At the r²SCAN + SOC level, Ti3TaFe2 in P4/mmm shows a m$_L$(Ta) with spins along the a direction of 0.001 Bohr magnetons.